sodium lanthanum titanate (NaLaTi2O6) (space group #121) by DFT (PBEsol) → unit cell volume 227.8 Å³, number of formula units Z 2
C4H6Se (space group C2/c) by SCAN+rVV10 → volume of the unit cell (Z = 12) 1399 Å³, volume per atom 10.60 Å³
AgBiOTe (space group #129) by MS-B86bl → conventional cell volume (Z = 2) 169.1 Å³, volume per atom 21.14 Å³
MgIn (space group C2/m) by DFT (r2SCAN) → cell volume 185.6 Å³, number of atoms in the cell 8, volume per atom 23.20 Å³
Pd3Bi2Se2 (space group #166) by SevenNet-l3i5 (machine-learned potential) → volume of the conventional unit cell (hexagonal axes) 456.7 Å³, number of formula units Z 3
Ta7Mo (space group Pmmm) by DFT (PBEsol) → cell volume V 138.7 Å³, number of formula units Z 1
Pd2Cu3 (space group #139) by BEEF-vdW → volume of the conventional unit cell (10 atoms) 137.4 Å³
Y4AuZn (space group #123) by OFR2 → unit-cell volume (Z = 1) 155.9 Å³
SbS2 (space group #12) by r2SCAN+D3(BJ) → unit cell volume 277.3 Å³, number of atoms in the cell 12
Ti (space group Fm-3m) by PET-OMat-S (machine-learned potential) → volume of the unit cell (4 atoms) 68.94 Å³, volume per atom 17.23 Å³
Hf5MoN6 (space group #189) by DFT (r2SCAN) → conventional cell volume (12 atoms) 136.1 Å³
CaZn3S4 (space group #156) by DFT (PBEsol) → volume of the unit cell 172.3 Å³, number of atoms in the cell 8